{"compound": "La5Sn", "space_group": "C2/m", "method": "r2SCAN meta-GGA", "5d-projected local density of states at the Fermi level per eV per lanthanum atom": 1.16, "4f-projected local density of states at the Fermi level per eV per lanthanum atom": 0.13, "5s-projected local density of states at the Fermi level per eV per tin atom": 0.028, "5p-projected local density of states at the Fermi level per eV per tin atom": 0.33}
{"compound": "indium oxide", "space_group": "Cmc21, orthorhombic", "system": "-1.5% biaxial strain in the (001) plane", "lab value": "unstrained In2O3 (bixbyite, Ia-3): band gap = 2.9 eV", "method": "TASK", "calculated lowest direct bandgap [eV]": 2.785}
{"compound": "ScIr2Cd", "space_group": "Fm-3m, cubic", "method": "r2SCAN meta-GGA", "cell length a [Å]": 6.431, "volumetric mass density [g/cm³]": 13.53, "mean distance to the closest neighbouring atom [Å]": 2.785}
{"compound": "sodium orthostannate", "space_group": "P-1, triclinic", "method": "r2SCAN meta-GGA", "shortest Sn–O distance [Å]": 1.95, "shortest Na–O distance [Å]": 2.30}
{"compound": "perovskite LaNiO3", "space_group": "R-3c, rhombohedral", "system": "double counting: following, bands: r2scan, kelvin: 600", "method": "r2SCAN+DMFT at 600 K", "magnetic-ion share of the DMFT DOS at the gap edge where that share is smaller (0 if gapless or if a wide band sets the gap) [%]": 0.00}
{"compound": "IrTeI", "space_group": "P3m1", "method": "r2SCAN+D3(BJ)", "minimum optical phonon frequency ω_min at the Γ point (imaginary modes negative) [cm^-1]": 116.4, "isotropic average of the lattice thermal conductivity tensor at 300 K [W m-1 K-1]": 14.92, "κL (⊥ c, 300 K) [W m-1 K-1]": 21.70, "c-axis component of the lattice thermal conductivity tensor at 300 K [W m-1 K-1]": 1.366, "average lattice thermal conductivity of the isotopically pure crystal at 300 K [W m-1 K-1]": 15.10}
{"compound": "Mg5Au3", "space_group": "P63/mcm, hexagonal", "method": "r2SCAN meta-GGA", "number of electrons in occupied 5d states per Au atom": 9.8, "mean energy of the filled gold 5d states measured from the Fermi level [eV]": -5.10}
{"compound": "ZrPt8", "space_group": "I4/mmm, tetragonal", "method": "r2SCAN meta-GGA", "G-modulus [GPa]": 84.8, "elastic modulus [GPa]": 229, "ν": 0.35, "volumetric mass density [g/cm³]": 19.4, "bulk modulus B [GPa]": 254, "AU": 0.36}
{"compound": "Sr2Zn2Ge", "space_group": "C2/m", "method": "r2SCAN meta-GGA", "C_abs/V of a small sphere in water (400–700 nm) [μm²/μm³]": 22, "C_abs/V of a small sphere in water (700–1350 nm) [μm²/μm³]": 6.4}
{"compound": "MgY2HfO6 (010) surface", "space_group": "P21/c, monoclinic", "system": "8.5 Å film", "method": "HISS", "calculated energy band gap [eV]": 5.2}
{"compound": "CaCu6Al6", "space_group": "Immm", "method": "r2SCAN meta-GGA", "bare intraband plasma frequency ħω_p [eV]": 5.16, "smallest principal Drude plasma energy ħω_p [eV]": 4.72, "lowest plasmon energy [eV]": 15.42, "−ε′/ε″ (633 nm)": 0.23, "solar absorptance of an opaque sample [%]": 33, "fraction of daylight transmitted by a 10-nm-thick film [%]": 21}
{"compound": "copper(III) oxide", "space_group": "Fdd2, orthorhombic", "system": "mobile holes (h⁺)", "method": "r2SCAN+SOC", "remark": "The undoped crystal's own electrons and holes change the coefficient by 10 μV/K or more up to 10¹⁸ per cm³ at 300 K, up to 10²⁰ at 600 K and up to 10²¹ at 900 K, and the second set's often at heavier doping and lower temperature too. Those values, of which some even have their sign reversed, hang on the gap, and on giving electrons and holes the same relaxation time. r2SCAN usually makes a gap too narrow. HSE06 gives these bands a gap of 1.52 eV; The holes are so heavy that they may hop rather than move in bands, which the calculation assumes", "maximum power factor divided by relaxation time at 300 K [×10¹⁰ W/(m K² s)]": 21, "maximum power factor divided by relaxation time at 600 K [×10¹⁰ W/(m K² s)]": 20, "maximum power factor divided by relaxation time at 900 K [×10¹⁰ W/(m K² s)]": 4.5}
{"compound": "BaYAuS3", "space_group": "Cmcm, orthorhombic", "system": "V_Y", "method": "r2SCAN with HSE06 band edges", "remark": "further charges may be stable; By its imaginary polar vibration the perfect crystal would distort at 0 K, and these numbers are for the undistorted form", "number of unpaired electrons in the +1 charge state": 2, "number of unpaired electrons in the -1 charge state": 0.00, "number of unpaired electrons in the -2 charge state": 1, "number of unpaired electrons in the -3 charge state": 0.00}
{"compound": "NbWO5", "space_group": "C2/c, monoclinic", "method": "r2SCAN+U", "energy separation to the next valence band of the same spin [eV]": 0.06}
{"compound": "ErCrO4", "space_group": "I4122, tetragonal", "method": "r2SCAN+U and HSE06", "elastic tensor component C11 [GPa]": 249, "elastic tensor component C12 [GPa]": 70.6, "elastic tensor component C13 [GPa]": 96.6, "elastic tensor component C33 [GPa]": 335, "elastic tensor component C44 [GPa]": 54.1, "elastic tensor component C66 [GPa]": 19.7}
{"compound": "ScIrGa2", "space_group": "P21/m, monoclinic", "method": "r2SCAN meta-GGA", "shortest Ir–Ga distance [Å]": 2.54, "shortest Sc–Ir distance [Å]": 2.76}
{"compound": "In2Al3P5", "space_group": "R3m", "system": "+1.5% biaxial strain in the (10-10) plane", "method": "SevenNet-l3i5+D3(BJ) (machine-learned potential)", "V/N [Å^3/atom]": 23}
{"compound": "niobium indium carbide MAX phase", "method": "r2SCAN meta-GGA", "modulus of the indium nuclear quadrupole coupling e²Qq/h [MHz]": 394, "frequency of the uppermost In NQR line [MHz]": 65.6, "zz component of the C electric-field-gradient tensor in its principal axis system [×10²¹ V/m²]": 0.11, "EFG asymmetry parameter η at the C site": 0.00}
{"compound": "Y4Cu3O4S4", "space_group": "I-42m, tetragonal", "method": "r2SCAN meta-GGA", "bare intraband plasma frequency ħω_p [eV]": 1.49, "smallest principal Drude plasma energy ħω_p [eV]": 0.83, "lowest plasmon energy [eV]": 0.88, "spectral width of the transmission window above the plasmon [eV]": 0.87, "solar absorptance of an opaque sample [%]": 80, "fraction of daylight transmitted by a 10-nm-thick film [%]": 87}
{"compound": "ordered Ga0.5Al0.5P", "space_group": "R3m, rhombohedral", "system": "neutral V_P, site 3a at 0 0 0.62, P-rich", "method": "r2SCAN meta-GGA", "formation energy E_f [eV]": 4.2}
{"compound": "BaW2O6", "space_group": "C2/m, monoclinic", "method": "r2SCAN meta-GGA", "BTE-calculated LTC along the a axis at 300 K using r2SCAN [W m-1 K-1]": 6.61, "κph(300 K) parallel to b from the Peierls–Boltzmann equation at the r²SCAN level [W m-1 K-1]": 5.91, "c-axis κ_lat at 300 K from first-principles Boltzmann transport (r²SCAN) [W m-1 K-1]": 2.82, "phonon mean free path at 50% cumulative lattice thermal conductivity at 300 K (BTE, r2SCAN) [nm]": 19.2, "κL (avg., isotopically pure, 300 K, r2SCAN-BTE) [W m-1 K-1]": 5.13, "four-phonon scattering fraction for heat-carrying modes at 300 K from the Boltzmann transport equation with r2SCAN [%]": 7.0}
{"compound": "LiRhS2", "space_group": "P-3m1, trigonal", "system": "at 600 K", "method": "r2SCAN meta-GGA", "median MFP of heat-carrying phonons [nm]": 12, "median group velocity of heat-carrying phonons [km/s]": 3.7, "median τ of heat-carrying phonons [ps]": 2.7}
{"compound": "TiW3", "space_group": "Fm-3m, cubic", "method": "HSE06 hybrid DFT", "density of states within about 0.2 eV of the Fermi energy [states/eV per atom]": 0.641, "Fermi velocity averaged over the Fermi surface [10⁵ m/s]": 7.182}
{"compound": "ordered InTe0.5Se0.5", "space_group": "I41/amd, tetragonal", "method": "r2SCAN+rVV10", "width of the hyperbolic frequency range [eV]": 0.01, "interband ε2 averaged over 800–2500 nm": 11}